At the r2SCAN+D4 level, Nb3WSe8 (Cm) shows an area-normalized exfoliation energy of 19.4 meV/Å² and an exfoliation energy E_exf (dispersion term omitted) of 5.67 meV/Å².
At the r2SCAN+rVV10 level, AgPaCl6 (C2/m, #12) shows an area-normalized exfoliation energy of 12.9 meV/Å², an exfoliation energy per atom of 64 meV/atom and an ionization potential of the 2D sheet of 7.09 eV.
At the r2SCAN+U+rVV10 level, NiO2 (P63mc) shows an area-normalized exfoliation energy of 22.6 meV/Å², an exfoliation energy per atom of 50 meV/atom, an ionization potential of the 2D sheet of 9.14 eV and a χ (monolayer) of 6.96 eV.
At the r2SCAN+rVV10 level, PaS2 (P-3m1, #164) shows an area-normalized exfoliation energy of 15.6 meV/Å² and an exfoliation energy E_exf (dispersion term omitted) of 2.3 meV/Å².
At the r2SCAN+U+rVV10 level, CoAlCl6 (C2, #5) shows an area-normalized exfoliation energy of 13.2 meV/Å², an exfoliation energy per atom of 49 meV/atom, an ionization potential of the 2D sheet of 7.98 eV and a χ (monolayer) of 5.41 eV.
At the r2SCAN+rVV10 level, Mn2TaSe6 (C2/m) shows an area-normalized exfoliation energy of 22.0 meV/Å², an exfoliation energy per atom of 81 meV/atom, a monolayer DOS at EF of 0.29 per eV per atom, an energy overlap between the valence and conduction bands of a single layer of 0.52 eV and a monolayer WF of 5.17 eV.
According to r2SCAN+rVV10, gallium(II) selenide (GaSe) (P63/mmc, #194) has an area-normalized exfoliation energy of 15.0 meV/Å², an exfoliation energy per atom of 46 meV/atom, an ionization potential of the 2D sheet of 6.07 eV and a χ (monolayer) of 3.52 eV.
According to r2SCAN+rVV10, silicon disulfide (SiS2) (P-3m1, #164) has an area-normalized exfoliation energy of 17.1 meV/Å², an exfoliation energy per atom of 53 meV/atom, an ionization potential of the 2D sheet of 6.77 eV and a χ (monolayer) of 5.00 eV.
According to r2SCAN+rVV10, C7H6AgNO2 (Pna21, #33) has an area-normalized exfoliation energy of 11.8 meV/Å², an exfoliation energy per atom of 10 meV/atom, an ionization potential of the 2D sheet of 4.62 eV, a χ (monolayer) of 1.87 eV and a vertical distance between the top and bottom atoms of a layer of 11.33 Å.
According to r2SCAN+rVV10, SnAsTe3 (R3m, #160) has an area-normalized exfoliation energy of 22.1 meV/Å², an exfoliation energy per atom of 65 meV/atom, a monolayer DOS at EF of 0.44 per eV per atom, a vacuum level difference between the two sides of the monolayer of 0.03 eV and a vertical distance between the top and bottom atoms of a layer of 7.14 Å.